DFT results

crystal; space group; theory; onset of direct absorption at 1 per μm [eV]; theoretical onset above band gap [eV]; onset of direct absorption at 10 per μm [eV]; direct absorption at 589 nm [per μm]; efficiency of an ideal solar cell 0.5 μm thick by direct absorption [%]
Gd₂NBr₃; P1̄; r2SCAN+rVV10 shifted to the HSE06 gap; 4.31; 0.06; 4.66; 0.00; 0.0
Cm₂Ta₂O₇Cl₂; C2/m; r2SCAN shifted to the HSE06 gap; 4.73; 0.26; 5.42; 0.00; 0.0
RaTiF6; R-3m; r2SCAN shifted to the HSE06 gap; 6.98; 0.19; 7.22; 0.00; 0.0
RbCrSnO₄; Pm; r2SCAN+U shifted to the HSE06 gap; 4.85; 0.67; 5.13; 0.00; 0.0
FrRa₂Co₂F₉; R3m; r2SCAN+U shifted to the HSE06 gap; 6.04; 0.89; 7.09; 0.00; 0.0
NaIO2F2; Cmcm; r2SCAN shifted to the HSE06 gap; 6.28; 0.26; 6.34; 0.00; 0.0
IrAsCl2; P3m1; r2SCAN+rVV10 shifted to the HSE06 gap; 3.22; 0.27; 3.41; 0.00; 2.4
KSrUCl6; P-31c; r2SCAN+U shifted to the HSE06 gap; 3.34; 0.00; 3.65; 0.00; 1.7
CsUO2(NO3)3; R-3c; r2SCAN shifted to the HSE06 gap; 4.95; 0.00; 5.50; 0.00; 0.0
GdSc(BO₃)₂; R3̄; r2SCAN shifted to the HSE06 gap; 6.57; 0.14; 7.32; 0.00; 0.0
Y₂MgVO₆; C2/m; r2SCAN+U shifted to the HSE06 gap; 3.91; 0.90; 4.79; 0.00; 0.7
NbSbF10; P-1; r2SCAN+rVV10 shifted to the HSE06 gap; 7.16; 0.14; 7.89; 0.00; 0.0
C₁₀H₉CuN₃O₆PV; P1̄; r2SCAN+rVV10 shifted to the HSE06 gap; 3.72; 0.97; 4.50; 0.00; 2.0
C₁₈H₂₈Br₂; P1̄; r2SCAN+rVV10 shifted to the HSE06 gap; 5.04; 0.02; 5.04; 0.00; 0.0
TlLa₂IO₈; C2/m; r2SCAN shifted to the HSE06 gap; 4.12; 1.00; 4.58; 0.00; 0.1
CsAuI₄O₁₂; P1̄; r2SCAN shifted to the HSE06 gap; 3.48; 0.06; 3.61; 0.00; 1.3